Calculated properties

rhombohedral Al4La7RbSi4As2Te2 (R-3m, #166); r2SCAN+rVV10; net moment 0.00 μB/formula unit
ZrPtCoAl (F-43m); rev-vdW-DF2 (remark: not the ground state); net moment 1.37 μB/formula unit
Al2SiTe (P-4m2); r2SCAN+rVV10; net moment 0.00 μB/formula unit
tetragonal NbCu2NaS4 (P-42m, #111); r2SCAN+rVV10; net moment 0.00 μB/formula unit
cubic VTl6I8 (Fm-3m, #225); r2SCAN+U+rVV10; net moment 0.00 μB/formula unit
triclinic Pd13Se2 (P-1, #2); DFT (r2SCAN); net moment 0.00 μB/formula unit
trigonal Al2Mn6O (P-3m1, #164); DFT (PBEsol) (remark: another spin order may be lower); net moment 9.19 μB/formula unit
orthorhombic CoTmGe (Pnma, #62); DFT (r2SCAN) (remark: 4f moments left out); net moment 0.00 μB/formula unit
Lu2YPd2 (P3m1); DFT (r2SCAN); net moment 0.00 μB/formula unit
KAg2F7 (C2); BEEF-vdW; net moment 0.00 μB/formula unit
monoclinic LiSb3O8 (P2, #3); DFT-LDA; net moment 0.00 μB/formula unit
orthorhombic SnNiMn (Cmcm, #63); DFT (PBEsol) (remark: other calculations of this phase find no net moment); net moment 3.29 μB/formula unit
monoclinic Ga2PbBr8 (C2/m, #12); rev-vdW-DF2; net moment 0.00 μB/formula unit
triclinic CoKP2O7 (P-1, #2); DFT (r2SCAN); net moment 0.00 μB/formula unit
cubic tungstic oxide (I-43m, #217); DFT (r2SCAN); net moment 0.00 μB/formula unit
tetragonal Mn4CrNb5 (P4/mmm, #123); DFT (r2SCAN); net moment 0.72 μB/formula unit
Ta6Mn4CoPd (I4/mmm); BLYP (remark: another spin order may be lower); net moment 1.59 μB/formula unit
Pd2Hg (I4/mmm); DFT (r2SCAN); net moment 0.00 μB/formula unit
MnGa2O4 (Fd-3m); DFT (r2SCAN); net moment 0.00 μB/formula unit
EuIrIn2 (Cmcm); DFT (r2SCAN); net moment 6.91 μB/formula unit
rhombohedral Co8Mn4Ge3Si (R-3m, #166); DFT (PBEsol); net moment 20.0 μB/formula unit
trigonal BiLuF6 (P312, #149); hybrid DFT (HSE06); net moment 0.00 μB/formula unit
cubic Fe3Ge (Pm-3m, #221); BLYP; net moment 7.18 μB/formula unit
tetragonal Ag2KPO4 (I-42m, #121); r2SCAN+rVV10; net moment 0.00 μB/formula unit